Computed values

* PtGeS3 (C2/m): r2SCAN+rVV10 shifted to the HSE06 gap refractive index at 589 nm (at 6° from a) 2.77, refractive index at 589 nm (nearly perpendicular to the ab plane) 2.99, refractive index at 589 nm (along b) 3.06